Computed values

DFT (r2SCAN) predicts that TiNbMo (space group P3m1) has a superconducting gap of 1.1 meV, a gap spread of 45 %, a London penetration depth of 51 nm, a coherence length of 42 nm, a Sommerfeld coefficient with phonon enhancement of 15 mJ/(K² mol of formula units) and a states of both spins at Fermi level of 1.16 per eV per atom.
DFT (r2SCAN) predicts that SrIrGe3 (space group I4mm) has a superconducting gap of 0.061 meV, a London penetration depth of 57 nm, a coherence length of 1500 nm, a Sommerfeld coefficient with phonon enhancement of 5.4 mJ/(K² mol of formula units), a states of both spins at Fermi level of 0.32 per eV per atom and a plasma energy of 4.1 eV.
PBEsol + spin-orbit coupling predicts that Sc3NiPt2In3 (space group P-62m) has a superconducting gap of 0.11 meV, a London penetration depth of 68 nm, a coherence length of 450 nm, a Sommerfeld coefficient with phonon enhancement of 23 mJ/(K² mol of formula units), a states of both spins at Fermi level of 0.73 per eV per atom and a plasma energy of 3.5 eV.
PBEsol + spin-orbit coupling gives BaAuAl2 (space group Cmcm) a superconducting gap of 0.025 meV, a London penetration depth of 61 nm, a coherence length of 3400 nm, a Sommerfeld coefficient with phonon enhancement of 5.7 mJ/(K² mol of formula units), a states of both spins at Fermi level of 0.44 per eV per atom and a plasma energy of 3.8 eV.
PBEsol + spin-orbit coupling predicts that SrPt2 (space group Fd-3m) has a superconducting gap of 0.075 meV, a London penetration depth of 59 nm, a coherence length of 760 nm, a Sommerfeld coefficient with phonon enhancement of 7.9 mJ/(K² mol of formula units), a states of both spins at Fermi level of 0.77 per eV per atom and a plasma energy of 4.0 eV.